Calculated properties

According to r²SCAN+rVV10, ScCl₃(0001) (R3̄) with a TaTe₂(201̄) (C2/m) overlayer (remark: this method failed a lab check: work of separation) has an ideal work of separation (W_sep) of 0.23 J m-2. At the r²SCAN level, NbO₅RbSr₂ (space group Immm) shows an abs(C_Q) for Sr of 42.1 MHz, a highest Sr NQR frequency of 6.94 MHz, a Nb-site V_zz of -8.24 ×10²¹ V/m², a η of the EFG at Nb of 0.73, an abs(C_Q) for Nb of 63.7 MHz and a highest Nb NQR frequency of 10.2 MHz. At the r²SCAN level, PdTbTl (space group P6̄2m) shows an a-axis resistivity at room temperature of 89 μΩ-cm and an electrical resistivity along the c axis at room temperature of 30 μΩ-cm. At the r²SCAN level, Mg2RhIn3 (space group Pmma) shows an abs. cross section per particle volume (small sphere in water, 400–700 nm) of 12 μm²/μm³ and an abs. cross section per particle volume (small sphere in water, 700–1350 nm) of 4.2 μm²/μm³. At the r²SCAN+rVV10 level, MgIn2Po4 (space group I-42m) shows a minimum magnesium–polonium bond distance d_min of 2.89 Å and a minimum indium–polonium bond distance d_min of 2.91 Å. At the r²SCAN level, Ag₂F₇Zr (space group C2/c) (remark: elastically unstable) shows a C44 of -0.3 GPa, a C55 of 26.9 GPa, a C66 of 25.6 GPa, a C15 of -2.8 GPa, a C25 of -6.4 GPa and a C35 of -25.9 GPa. According to r²SCAN+U, LiWF6 (space group P-1) has a number of 5d electrons per tungsten atom in filled states of 2.9, a W 5d-band center vs. VBM (occupied states) of -5.87 eV, a number of 2p electrons per fluorine atom in filled states of 5.5 and a F 2p-band center vs. VBM (occupied states) of -5.17 eV. At the r²SCAN level, CuS₇SnY₃ (space group P6₃) (at T = 600 K) shows a third- to second-order force ratio F_3/F_2 in percent at classical thermal displacements of 25, a percentage share of four-phonon interactions in the scattering of heat-conducting phonons of 15 and a 100 × κ_C/(κ_P + κ_C) of 37. At the r²SCAN level, GeLaO₆Sb (space group P312) (at T = 300 K) shows a frequency at which the normalised accumulated lattice thermal conductivity for 100 nm crystallites reaches 50% of 85 cm^-1 and a frequency at which the normalised accumulated lattice thermal conductivity for 100 nm crystallites reaches 90% of 300 cm^-1. According to r²SCAN+rVV10, C12H8BrFO (space group Cc) has a C46 of 0.5 GPa. At the r²SCAN level, O₈Sn₃Sr₂ (space group C2/m) shows an electron–LO-phonon coupling constant α_e of 1.65, an electron-polaron binding energy E_b of 105 meV, a polaronic electron mass of 0.50 m_e, a hole Fröhlich parameter α_h of 7.23 and an average longitudinal optical (LO) phonon energy of 62 meV. According to r²SCAN, CrFe₂Ni (space group I4̄m2) has a number of 3d electrons per chromium atom in filled states of 5.1, a DOS-weighted average of E − E_F over occupied Cr 3d states of -2.81 eV, a number of 3d electrons per iron atom in filled states of 6.7, a DOS-weighted average of E − E_F over occupied Fe 3d states of -3.19 eV, a number of 3d electrons per nickel atom in filled states of 8.8 and a DOS-weighted average of E − E_F over occupied Ni 3d states of -2.46 eV. According to AMSET without the carriers' screening of phonons (r²SCAN's bands fitted to HSE06's, with spin-orbit coupling), Cu₄MgNb₂Te₈ (space group P4̄m2) has a POP share of the total hole scattering rate at 600 K (pure crystal) of 82 %, a best-to-worst-axis S²σ ratio at 600 K from AMSET, at the hole concentration that maximises the best-axis S²σ of 2.0, a p-type PF_max (AMSET, best axis, 600 K) of 15.9 μW/(cm K²), a σ (p = 10¹⁹ cm⁻³, 600 K, AMSET) of 25 S/cm and an AMSET-calculated mobility at 600 K for a hole concentration of 10¹⁹ cm⁻³ of 16 cm²/(V s). At the r²SCAN level, SrPd2Ag2Al (space group Cmmm) shows an abs(C_Q) for Al of 8.08 MHz and a highest Al NQR frequency of 2.15 MHz. At the r²SCAN level, As₃CS₃Y₈ (space group R3̄m) shows a minimum yttrium–carbon bond distance d_min of 2.57 Å, a minimum yttrium–sulfur bond distance d_min of 2.80 Å and a minimum yttrium–arsenic bond distance d_min of 2.81 Å. At the DD-RSH-CAM level, a substitutional B impurity at the Zr site (B_{Zr}) in ordered Hf₀.₅Zr₀.₅O₂ (space group P2₁) shows a triple donor level (3+/2+) above E_v of 1.97 eV and a triple donor level (3+/2+) below E_c of 4.77 eV.